DFT results

PET-OMAD-S (machine-learned potential) run on trigonal NbMo₅N₃ (niobium molybdenum nitride) in #156 finished: unit cell volume (Z = 1) = 107.2 Å³
r²SCAN run on orthorhombic Cs₂AgAlC₆ (cesium silver aluminum carbide) in #25 finished: unit cell volume (10 atoms) = 244.6 Å³
PET-OMat-S (machine-learned potential) run on rhombohedral intermetallic LiPd₄AuAl₂ in #166 finished: unit cell volume (hexagonal axes, 24 atoms) = 353.7 Å³
r²SCAN run on cubic intermetallic V₆RhGa in #200 finished: unit cell volume = 106.9 Å³, number of formula units Z = 1, volume per atom = 13.37 Å³
r2SCAN+rVV10 run on monoclinic As23 Mo1 Se24 Te12 in #6 finished: unit cell volume = 1559 Å³, number of formula units Z = 1
r²SCAN run on ilmenite-type CuVO₃ in #148 finished: unit cell volume (hexagonal axes, Z = 6) = 295.8 Å³
r²SCAN run on monoclinic Ir2 S1 Sb2 Se1 in #4 finished: unit cell volume = 233.2 Å³, number of formula units Z = 2
vdW-DF3-opt1 run on Bi2VSbO8 in I-4 finished: unit cell volume (24 atoms) = 317.0 Å³, volume per atom = 13.21 Å³